tetragonal Nb5Se4 in I4/m, (110) in-plane biaxial strain of +2%
functional: r2SCAN meta-GGA
lattice constant c: 3.518 Å
density: 7.417 g cm⁻³
average nearest-neighbor distance ⟨d_NN⟩: 2.650 Å
shortest Se nearest-neighbour distance: 2.627 Å
longest Se bond length in the first coordination shell: 2.894 Å
ε_⊥ (normal to the (110) plane): -1.515 %
observed: unstrained Nb5Se4 (Ti5Te4 type, I4/m): a = 9.871, c = 3.453 Å

tetragonal Sc2ZrTiCo4 in P4/mmm, (100) in-plane biaxial strain of +3.6%
functional: r2SCAN meta-GGA
remark: doubtful
lattice constant c: 6.477 Å
density: 6.067 g cm⁻³
average nearest-neighbor distance ⟨d_NN⟩: 2.674 Å
shortest Ti nearest-neighbour distance: 2.646 Å
longest Ti bond length in the first coordination shell: 2.770 Å
ε_⊥ (normal to the (100) plane): -2.338 %

rhombohedral Pd3NiSn2Sb6 in R-3, (10-10) in-plane biaxial strain of +1%
functional: r2SCAN meta-GGA
lattice constant c: 11.27 Å
density: 8.171 g cm⁻³
average nearest-neighbor distance ⟨d_NN⟩: 2.634 Å
shortest Sn nearest-neighbour distance: 2.671 Å
longest Sn bond length in the first coordination shell: 2.887 Å
ε_⊥ (normal to the (10-10) plane): -1.270 %

CdSiP2 chalcopyrite, uniaxial strain ε = +1% along [100]
functional: HSE06 hybrid DFT
lattice constant c: 10.44 Å
density: 3.943 g cm⁻³
average nearest-neighbor distance ⟨d_NN⟩: 2.335 Å
shortest Si nearest-neighbour distance: 2.255 Å
longest Si bond length in the first coordination shell: 2.258 Å
mean ε_trans: -0.339 %
observed: unstrained CdSiP2 (chalcopyrite, I-42d): density 4 g/cm³; unstrained CdSiP2 (tetragonal, I-42d): a = 5.678, c = 10.423 Å